DFT results

| Formula | Symmetry | System | Functional | Remark | Result | measured |
|---|---|---|---|---|---|---|
| rhombohedral GeAs₂Te₄ | #166 | - | HSE06+D3 | - | calculated direct band gap 0.37 eV; calculated energy gap including spin-orbit interaction 0.08 eV; ρ_calc 6.70 g/cm³ | density = 6.26 g/cm³ (trigonal, X-ray density) |
| triclinic SrCaSb₄ | #2 | - | DFT (PBEsol) | - | lowest ω_opt(Γ) (< 0 if imaginary) 39.78 cm⁻¹ | - |
| Sr5Ta4O15 | P-3m1 | - | HSE06+BSE | - | lowest direct exciton binding energy 0.520 eV; 589 nm refractive index with excitonic contributions included 2.182 | - |
| rhombohedral KNpTe₂ | #166 | - | r2SCAN+rVV10 | - | magnetic moment at the Np site 3.86 μ_B; magnetic moment at the Te site -0.05 μ_B | - |
| Sc3Ti | P63/mmc | - | r2SCAN meta-GGA | - | interband contribution to ε2 at 3 eV 11; interband contribution to ε2 at 5 eV 4.0 | - |
| MgTa₁.₇₈₆Bi₀.₂₁₄O₆ | #136 | random substitutional alloy | r2SCAN meta-GGA | - | average volume per atom 11.5 Å3/atom | - |
| PmAu5 | F-43m | - | r2SCAN meta-GGA | - | average volume per atom 19.8 Å3/atom | - |
| monoclinic TlAgRhMo₂O₃(PO₄)₃ | #11 | - | r2SCAN+U | - | average volume per atom 13.3 Å3/atom | - |
| CV2 | P-3m1 | - | DFT (PBEsol) | without LO-TO splitting | highest-frequency Γ mode without LO–TO splitting 703 cm⁻¹ | - |
| tetragonal Ce₂NBr₃ | #88 | - | HSE06 hybrid DFT | - | calculated band gap 3.81 eV | - |
| AgGeF5 | C2/c | holes | r2SCAN with spin–orbit coupling | The holes are so heavy that they may hop rather than move in bands, which the calculation assumes | maximum power factor divided by relaxation time at 300 K 3.1 ×10¹⁰ W/(m K² s); maximum power factor divided by relaxation time at 600 K 2.4 ×10¹⁰ W/(m K² s); maximum power factor divided by relaxation time at 900 K 1.9 ×10¹⁰ W/(m K² s) | - |
| monoclinic HfTeSe₄ | #10 | - | r2SCAN+rVV10 | - | nearest-neighbour bond length d(Hf–Se) 2.68 angstrom; nearest-neighbour bond length d(Te–Se) 2.78 angstrom | - |
| Tl2CaUTe4 | P2/m | - | r2SCAN+rVV10 | - | principal EFG component Vzz at the Ca site 0.44 ×10²¹ V/m²; asymmetry parameter η of the Ca EFG tensor 0.36; modulus of the calcium nuclear quadrupole coupling e²Qq/h 0.431 MHz; highest zero-field quadrupole resonance frequency of the Ca nuclei 0.091 MHz | - |
| hexagonal Ca(OH)Cl | #186 | - | r2SCAN meta-GGA | signs depend on the cell's orientation | electronic EO coefficient r33^el -0.60 pm/V; electronic EO coefficient r51^el -0.06 pm/V; electronic EO coefficient r13^el -0.06 pm/V | - |
| orthorhombic MgHg₂Se₃ | #44 | Hg antisite on the Mg site, under the most favorable growth conditions for the defect | r2SCAN+rVV10 with HSE06 band edges | - | formation energy ΔEf with the Fermi level at the center of the bandgap 0.00 eV | - |
| tetragonal Ga₄SiGeSe₂ | #82 | - | PBEsol+D3(BJ) | - | average volume per atom 22.9 Å3/atom | - |